First-principles data

optB88-vdW run on SnSSe [I212121] (remark: doubtful: it relaxed to a cell whose proportions differ from the given one's by over 8%) finished: mean electron effective mass = 0.23 m_e